First-principles data

r2SCAN+rVV10 run on monoclinic Br1 Cl4 In1 (space group C2/c, #15) finished: quadrupole coupling size (Br) = 977 MHz, highest NQR line (Br) = 489 MHz
r²SCAN run on eta-Ti3NiAl2O finished: quadrupole coupling size (Ni) = 9.93 MHz, highest NQR line (Ni) = 4.97 MHz, field gradient Vzz (Al) = -0.09 ×10²¹ V/m², field gradient's asymmetry (Al) = 0.00, quadrupole coupling size (Al) = 0.337 MHz, highest NQR line (Al) = 0.101 MHz
r2SCAN+rVV10 run on tetragonal Bi4 Cu1 Rh3 Sr2 (space group P-4m2, #115) finished: quadrupole coupling size (Cu) = 2.69 MHz, highest NQR line (Cu) = 1.34 MHz
r²SCAN run on rhombohedral Mg2 Ni15 Sr2 (space group R-3m, #166) finished: quadrupole coupling size (Mg) = 10.9 MHz, highest NQR line (Mg) = 3.28 MHz
r²SCAN run on tetragonal lanthanum oxyfluoride finished: quadrupole coupling size (O) = 0.091 MHz, highest NQR line (O) = 0.027 MHz, field gradient Vzz (F) = -0.033 ×10²¹ V/m², field gradient's asymmetry (F) = 0.00
r²SCAN run on tetragonal Ba1 Cu1 F1 Se1 (space group P4/nmm, #129) finished: quadrupole coupling size (Cu) = 5.31 MHz, highest NQR line (Cu) = 2.65 MHz, field gradient Vzz (Se) = -1.82 ×10²¹ V/m², field gradient's asymmetry (Se) = 0.00, field gradient Vzz (F) = 0.96 ×10²¹ V/m², field gradient's asymmetry (F) = 0.00
r²SCAN run on tetragonal ordered Ta0.5Nb0.5Al3 (space group P4/mmm, #123) finished: quadrupole coupling size (Nb) = 67.8 MHz, highest NQR line (Nb) = 11.3 MHz
r²SCAN run on rhombohedral N1 Sc2 (space group R-3m, #166) finished: quadrupole coupling size (N) = 0.365 MHz, highest NQR line (N) = 0.274 MHz
r2SCAN+U run on monoclinic F11 Mn1 Na1 Zr2 (space group C2/m, #12) finished: quadrupole coupling size (Mn) = 6.90 MHz, highest NQR line (Mn) = 1.87 MHz, field gradient Vzz (Zr) = 7.19 ×10²¹ V/m², field gradient's asymmetry (Zr) = 0.71, quadrupole coupling size (Zr) = 30.6 MHz, highest NQR line (Zr) = 8.49 MHz
r²SCAN run on tetragonal Ag1 Al2 Ir2 Mn1 Ti2 (space group P-4m2, #115) finished: quadrupole coupling size (Mn) = 7.43 MHz, highest NQR line (Mn) = 2.23 MHz, field gradient Vzz (Ag) = 1.60 ×10²¹ V/m², field gradient's asymmetry (Ag) = 0.00, field gradient Vzz (Al) = -0.57 ×10²¹ V/m², field gradient's asymmetry (Al) = 0.32
r2SCAN+U run on Na2LiNi3O6 (space group P-1) finished: quadrupole coupling size (Li) = 0.116 MHz, highest NQR line (Li) = 0.064 MHz
r²SCAN run on rhombohedral Bi2 In1 O6 Sc1 (space group R3, #146) finished: quadrupole coupling size (In) = 103 MHz, highest NQR line (In) = 17.2 MHz
r²SCAN run on orthorhombic BiCuOS (bismuth copper oxysulfide) (space group C2221, #20) finished: quadrupole coupling size (S) = 8.74 MHz, highest NQR line (S) = 4.69 MHz
r²SCAN run on SrLa2RhO6 (space group P21/c) finished: quadrupole coupling size (La) = 75.0 MHz, highest NQR line (La) = 15.3 MHz, field gradient Vzz (Rh) = -17.5 ×10²¹ V/m², field gradient's asymmetry (Rh) = 0.26
r2SCAN+rVV10 run on monoclinic C22H18Br2N2O8 (space group C2/m, #12) finished: quadrupole coupling size (Br) = 555 MHz, highest NQR line (Br) = 278 MHz
r2SCAN+rVV10 run on trigonal Br6 Mg2 Sr1 (space group P-31m, #162) finished: quadrupole coupling size (Mg) = 0.098 MHz, highest NQR line (Mg) = 0.030 MHz, field gradient Vzz (Br) = -13.7 ×10²¹ V/m², field gradient's asymmetry (Br) = 0.14, quadrupole coupling size (Br) = 102 MHz, highest NQR line (Br) = 51.2 MHz
r²SCAN run on hexagonal Bi1 Mg14 Sb1 (space group P-6m2, #187) finished: quadrupole coupling size (Sb) = 73.5 MHz, highest NQR line (Sb) = 22.0 MHz
r2SCAN+rVV10 run on triclinic MgSb2F12 (magnesium hexafluoroantimonate) (space group P-1, #2) finished: quadrupole coupling size (Sb) = 69.7 MHz, highest NQR line (Sb) = 20.7 MHz
r²SCAN run on tetragonal Ca2 Pd3 Si4 Zn1 (space group P-4m2, #115) finished: quadrupole coupling size (Zn) = 3.51 MHz, highest NQR line (Zn) = 1.05 MHz
r²SCAN run on tetragonal Al4 La2 Pt3 Zn1 (space group P-4m2, #115) finished: quadrupole coupling size (Zn) = 8.97 MHz, highest NQR line (Zn) = 2.69 MHz
r²SCAN run on tetragonal Cs1 O1 S2 V2 (space group P4/mmm, #123) finished: quadrupole coupling size (V) = 8.59 MHz, highest NQR line (V) = 1.83 MHz, field gradient Vzz (S) = -1.30 ×10²¹ V/m², field gradient's asymmetry (S) = 0.00, quadrupole coupling size (S) = 2.18 MHz, highest NQR line (S) = 1.09 MHz
r²SCAN run on orthorhombic Ga2 Mg3 Ru1 (space group Immm, #71) finished: quadrupole coupling size (Ga) = 27.2 MHz, highest NQR line (Ga) = 13.9 MHz
r2SCAN+rVV10 run on monoclinic Cl6 In2 Nb1 (space group P21/c, #14) finished: quadrupole coupling size (Nb) = 76.5 MHz, highest NQR line (Nb) = 12.7 MHz
r²SCAN run on hexagonal Al1 La1 Mg1 (space group P-62m, #189) finished: quadrupole coupling size (Mg) = 1.57 MHz, highest NQR line (Mg) = 0.457 MHz